Task: estimate the r²SCAN+rVV10 result for orthorhombic BaPdSb2 in Cmcm.
Answer: bulk modulus 63 GPa